First-principles data

Bi3S4Cl (R3m) by r2SCAN → magnetic moment 0.00 μB per formula unit
orthorhombic W5SrGe3 (Pmma, no. 51) by r2SCAN → net moment per formula unit 0.00 μB
tetragonal silicon ditelluride (SiTe2) (I-42d, no. 122) by r2SCAN → total magnetic moment 0.00 μB per formula unit
anhydrite (CaSO4) (Cmcm) by r2SCAN+rVV10 → total magnetic moment per formula unit 0.00 μB
orthorhombic Mo2WTe6 (Pmn2_1, no. 31) by r2SCAN+rVV10 → total spin moment per formula unit 0.00 μB
BaLa2MnO6 (F-43m) by r2SCAN+U → magnetic moment per formula unit 0.00 μB
hexagonal RhMnGe (P-62m, no. 189) by PBEsol (remark: another spin order may be lower) → magnetic moment 3.87 μB/formula unit
monoclinic Fe5Zr3P4 (Pm, no. 6) by r2SCAN → net magnetic moment per f.u. 0.00 μ_B
hexagonal BeLiN (P6_3/mmc, no. 194) by PBE → net magnetic moment 0.00 μB per formula unit
trigonal cesium arsenic bromide (Cs3As2Br9) (P-3m1, no. 164) by r2SCAN+rVV10 → magnetic moment 0.00 μB/formula unit
rhombohedral Cd4CeSr4LiP7 (R3m, no. 160) by r2SCAN → total magnetic moment 0.00 μB/formula unit
A15 AuTi3 by HSEsol → total magnetic moment per formula unit 0.09 μB
monoclinic TaI2ClF6 (C2/c, no. 15) by rev-vdW-DF2 → net magnetic moment 0.00 μB per formula unit
Ba2SrSn2O7 (I4/mmm) by r2SCAN → net magnetic moment per f.u. 0.00 μ_B
orthorhombic TlCu2Th2 (Cmmm, no. 65) by r2SCAN → magnetic moment 0.00 μB/formula unit
tetragonal CuMnLaGe2 (I-4m2, no. 119) by PBE → total spin moment 3.58 μB per formula unit